DFT-PBEsol gives FeO6Rb2Se2 (space group R-3m, No. 166) (keeping the K2FeSe2O6 lattice) an average distance from each atom to its closest neighbor of 1.943 Å and an average nearest-neighbor distance at the 3-coordinate Rb site of 2.767 Å.

DFT (r2SCAN) gives CuO6Ta2 (space group P4_2/mnm, No. 136) (uniaxial [110] strain of -4.5%, laterally clamped) an average distance from each atom to its closest neighbor of 1.957 Å, a shortest bond length from Cu to its first coordination sphere of 1.937 Å and a distance from Cu to its farthest first-shell neighbor of 2.140 Å.

r²SCAN+rVV10 gives MoTe2 (space group P6_3mc, No. 186) (keeping the TiTe2 lattice) an average distance from each atom to its closest neighbor of 2.773 Å and an average nearest-neighbor distance at the 6-coordinate Mo site of 2.773 Å.

hybrid DFT (HSE06) predicts that InAl2P2As (space group P3m1) (on the lattice of GaAl2P2As) has an average distance from each atom to its closest neighbor of 2.370 Å and an average nearest-neighbor distance at the 4-coordinate In site of 2.492 Å.

hybrid DFT (HSE06) gives a (010) slab of Al2O7Si2 (space group P2_1/c, No. 14) (film thickness 9.3 Å) an average distance from each atom to its closest neighbor of 1.659 Å, a distance between the top and bottom atomic planes of the slab of 8.462 Å and a shortest interatomic distance of 1.568 Å.

DFT (r2SCAN) gives Ge3Y (space group I4/mmm, No. 139) (keeping the YSi3 lattice) an average distance from each atom to its closest neighbor of 2.683 Å and an average nearest-neighbor distance at the 5-coordinate Ge site of 2.628 Å.

DFT (r2SCAN) predicts that Y2C electride (space group R-3m) (+3% shear strain between [11-20] and [1-100]) has an average distance from each atom to its closest neighbor of 2.466 Å, a shortest bond length from C to its first coordination sphere of 2.466 Å and a distance from C to its farthest first-shell neighbor of 2.506 Å.

DFT-PBEsol predicts that a (010) slab of PdSSn (space group Pca2_1, No. 29) (film thickness 18.3 Å) has an average distance from each atom to its closest neighbor of 2.449 Å, a distance between the top and bottom atomic planes of the slab of 16.13 Å and a shortest interatomic distance of 2.334 Å.